{"formula": "monoclinic Rb6Te2O9", "sg": "No. 15", "xc": "r²SCAN", "electron polaron coupling constant α": 5.02, "conduction-band polaron binding energy [meV]": 153, "polaron mass for electrons [m_e]": 3.0, "hole Fröhlich coupling constant": 19.8, "average energy of the polar longitudinal-optic modes [meV]": 28}
{"formula": "rhombohedral Hf3InF15", "sg": "No. 167", "xc": "r²SCAN", "electron polaron coupling constant α": 5.50, "hole Fröhlich coupling constant": 16.3, "average energy of the polar longitudinal-optic modes [meV]": 59}
{"formula": "BaAg2TiF8", "sg": "P2/m", "xc": "r²SCAN", "electron polaron coupling constant α": 12.6, "hole Fröhlich coupling constant": 16.3, "average energy of the polar longitudinal-optic modes [meV]": 36}
{"formula": "tetragonal Zn2NF", "sg": "No. 122", "xc": "r²SCAN", "electron polaron coupling constant α": 1.37, "conduction-band polaron binding energy [meV]": 54, "polaron mass for electrons [m_e]": 0.28, "hole Fröhlich coupling constant": 4.76, "binding energy of the hole polaron [meV]": 199, "average energy of the polar longitudinal-optic modes [meV]": 39}